Rb2PtC2 [P-3m1] by Meep, on r2SCAN with the gap of HSE06 => polarization contrast ratio of the wire grid at a wavelength of 193 nm 14.4 dB, wire grid polariser transmission at 193 nm 31 %